Computed values

| Formula | Functional | Remark | n-SBH [eV] | p-SBH [eV] |
|---|---|---|---|---|
| tetragonal Nb5Ge3(110)/zinc-blende AlSb(110) | r2SCAN+rVV10 with HSE06 band edges | this method failed a lab check: a barrier's change between two metals on one substrate | 0.965 | 0.589 |